{"formula": "Ni₃Bi₂S₂", "sg": "R3̄m, No. 166", "xc": "r²SCAN+rVV10", "conventional cell volume (hexagonal axes, 21 atoms) [Å³]": 370.9}
{"formula": "Mg3HfZr2Ir3Al3", "sg": "Imm2", "xc": "r²SCAN+D3(BJ)-ATM", "unit cell volume [Å³]": 391.7, "number of atoms in the cell": 24, "volume per atom [Å³]": 16.32}